We ran r2SCAN with HSE06 band edges on an O interstitial (Oᵢ) in ordered Ga₀.₅Al₁.₅O₃ [#2] (Δμ at the growth limit of lowest defect ΔHf) (remark: further charges may be stable) and found that its formation energy with Fermi level at valence band top (charge 0) is 3.38 eV, its formation energy with Fermi level at valence band top (charge -1) is 6.43 eV and its formation energy with Fermi level at valence band top (charge -2) is 9.94 eV.
When InSn2Se4 [I-42d] (at 300 K) is calculated with r2SCAN+rVV10 (remark: metallic, and in good metals electrons carry most of the heat; the lattice part leaves out scattering by electrons, so may be too high), the lattice thermal conductivity within one 100 nm grain (a) is 0.57 W/(m K), the lattice thermal conductivity within one 100 nm grain (b) is 0.57 W/(m K) and the lattice thermal conductivity within one 100 nm grain (c) is 0.53 W/(m K).
When As incorporated on the Ge sublattice (As_Ge) in Sr₃GeO₅ [#130] (Δμ at the growth limit of lowest defect ΔHf) is calculated with r2SCAN with HSE06 band edges, the formation energy with Fermi level at valence band top (charge +1) is -2.21 eV and the formation energy with Fermi level at valence band top (charge -1) is 4.11 eV.
We ran DFT (r2SCAN) on Zr₇Al [#225] and found that its formation energy is -0.1 eV/atom.
We ran DFT (r2SCAN) on ZrSnF₆ [#225] (remark: has imaginary modes) and found that its electronic permittivity is 2.31, its ionic permittivity is 12.7, its refractive index is 1.52, its birefringence is 0.000, its reflectance below the gap is 0.042 and its electronic polarisability is 12.5 Å³ per formula unit.
We ran r2SCAN+rVV10 on GeAsTe₃ [#148] (temperature: 300) and found that its lattice thermal conductivity in its best direction at 300 K by the Boltzmann equation in r2SCAN is 1.78 W/(m K), its mean lattice thermal conductivity with one isotope of each element at 300 K by the Boltzmann equation in r2SCAN is 1.39 W/(m K), its share of the heat-carrying phonons' scattering that is by four-phonon collisions at 300 K by the Boltzmann equation in r2SCAN is 9.5 %, its free path beyond which half of the heat is carried at 300 K by the Boltzmann equation in r2SCAN is 39.6 nm, its lattice thermal conductivity along a at 300 K by the Boltzmann equation in r2SCAN is 1.78 W/(m K) and its lattice thermal conductivity along b at 300 K by the Boltzmann equation in r2SCAN is 1.78 W/(m K).
We ran r2SCAN + SOC on holes in TaFeP [Pnma] (remark: The undoped crystal's own electrons and holes change the coefficient by 10 μV/K or more up to 10²¹ per cm³ at 300 K, up to 10²¹ at 600 K and up to 10²¹ at 900 K, and the second set's often at heavier doping and lower temperature too. Those values, of which some even have their sign reversed, hang on the overlap, and on giving electrons and holes the same relaxation time. r2SCAN can close a real gap. HSE06 gives these bands no gap) and found that its Seebeck coefficient at 600 K (doping 1e+18 per cm³) is -6 μV/K, its Seebeck coefficient at 600 K (doping 1e+19 per cm³) is -6 μV/K, its Seebeck coefficient at 600 K (doping 1e+20 per cm³) is -5 μV/K and its Seebeck coefficient at 600 K (doping 1e+21 per cm³) is -3 μV/K.
When LaGaSe₃ [#12] is calculated with r2SCAN+rVV10, the nearest neighbours (Ga–Se) is 2.37 Å and the nearest neighbours (La–Se) is 3.07 Å.
We ran DFT (r2SCAN) on LaZrSn [I4/mmm] and found that its states at the Fermi level is 0.46 per eV per atom.
When a (0001) thin film of Ir₄Co (≈11-Å-thick layer, film plane {111} in the underlying cubic frame) is calculated with DFT (r2SCAN), the density of states within about 0.2 eV of the Fermi level is 1.149 states/eV per atom, the spin polarisation near the Fermi level is -14.81 % and the largest spin moment on one atom is 1.888 μB.
We ran DFT (r2SCAN) on La₂PtZn [#38] and found that its volume is 26 Å³/atom.
We ran DFT (r2SCAN) on Y₂FeAlC [#123] and found that its calculated band gap is 0.0 eV.
When RbLuF₄ [#62] is calculated with DFT (r2SCAN), the density is 5.66 g/cm³, the energy above competing phases is 26 meV/atom and the cohesive energy is 5.36 eV/atom.
When holes in RhPO4 [Imma] is calculated with HSE06 + SOC, the Seebeck coefficient at 300 K (doping 1e+18 per cm³) is 680 μV/K, the Seebeck coefficient at 300 K (doping 1e+19 per cm³) is 482 μV/K, the Seebeck coefficient at 300 K (doping 1e+20 per cm³) is 285 μV/K and the Seebeck coefficient at 300 K (doping 1e+21 per cm³) is 102 μV/K.
We ran r2SCAN+U on 6H-A Ba₃NiSb₂O₉ and found that its highest mode slope is 7.8 cm-1/GPa, its highest mode Gruneisen parameter is 1.19, its least Gruneisen parameter of modes from 50 cm-1 is 0.4 and its bulk modulus is 116 GPa.
When F-43m CuBr(110) on I-42d CuInS2(110) is calculated with hybrid DFT (HSE06) (remark: this method missed its lab check), the valence offset (film less substrate) is -0.51 eV.
When the Ag₂SO₄(001) (Fddd)/Mg₃Nb₆O₁₁(0001) (P3̄m1) interface is calculated with r2SCAN+rVV10 with HSE06 band edges, the valence offset (film less substrate) is -0.847 eV and the conduction offset (film less substrate) is 1.13 eV.
When Fe₉Ga₂O₁₂ [#2] is calculated with HSE06, on the structure from r2SCAN+U, the electronic permittivity is 4.72.
We ran hybrid DFT (HSE06) on Cr₂ZrSe₄ [#12] and found that its calculated band gap is 0.0 eV.
We ran HSEsol on MgMnP (100) [#129] (3.7-Å-thick slab) (remark: doubtful: it includes the strain energy of another functional's geometry) and found that its surface energy is 0.9 J/m2.
We ran r2SCAN with HSE06's shift on amorphous indium germanium tin oxide (In₀.₆Ge₀.₂₆Sn₀.₁₄O₁.₇) (remark: a learned potential made the glass) and found that its refractive index at 633 nm is 2.024.
We ran hybrid DFT (HSE06) on Cd₃IrO₆ [#148] and found that its calculated least direct gap is 1.66 eV.
When RbK₂NaBr₄ [#63] is calculated with r2SCAN+rVV10, the energy above hull is 56 meV/atom, the cohesive energy is 3.10 eV/atom and the density is 2.95 g/cm³.
When Pb₅MgSeTe₅ [#156] is calculated with DFT (r2SCAN), the hole mass (harmonic mean over directions) is 0.148 m_e.